Simulation summary

r2SCAN+rVV10 predicts that BaCuMnTe3 [Cmcm] has a plasma energy ħω_p of 1.93 eV, a r.m.s. Fermi speed of 2.88 ×10⁵ m/s, an interconnect figure of merit ρλ of 40.0 ×10⁻¹⁶ Ω m², a minimum plasma frequency of 1.64 eV, a maximum plasma frequency of 2.08 eV and a ρλ product along the best axis of 34.6 ×10⁻¹⁶ Ω m².
PBEsol gives Cs2LiIrCl6 [P-3m1] a min. optical phonon freq. at Γ (imag. as negative) of 40.66 cm-1, an average ε∞ of 3.250, a n∞ (orientational average) of 1.803 and a birefringence (ne − no) of 0.007.
r²SCAN predicts that BiFeOTe2 [P1] (remark: has imaginary modes) has a lowest phonon frequency ω_min (imaginary shown as negative) of -52 cm-1.
r²SCAN gives PuZrB4 [P6/mmm] a main component Vzz of the EFG tensor at Zr of 3.11 ×10²¹ V/m², a Zr quadrupolar asymmetry parameter ηQ of 0.14, a Zr quadrupolar coupling constant CQ (absolute value) of 13.2 MHz, a highest zero-field quadrupole resonance frequency of the Zr nuclei of 3.95 MHz, a main component Vzz of the EFG tensor at B of 0.29 ×10²¹ V/m² and a B quadrupolar asymmetry parameter ηQ of 0.20.
r²SCAN gives KCuHfSe2S [Cmcm] a ΔE(VB1–VB2) of 0.32 eV.
r²SCAN gives Ni7GeSb2P2 [I4/mmm] a theoretical electronic band gap of 0.0 eV.
rMS-RPBEl predicts that MnTaSe3 [P21/m] has a near-Fermi-level density of states (DOS, window half-width ≈ 0.2 eV) of 0.495 states/eV per atom and a largest local magnetic moment (spin contribution) of 3.696 μB.
r2SCAN+rVV10 predicts that melt-quenched amorphous Si0.6La0.21B0.19O1.8 (remark: a learned potential made the glass) has an electronic dielectric constant of 2.63 and a static dielectric constant κ of 8.09.